Simulation summary

We ran r2SCAN meta-GGA on ZrFeRh4Zn2 (P4/mmm) and found that its N(E_F) is 0.17 per eV per atom.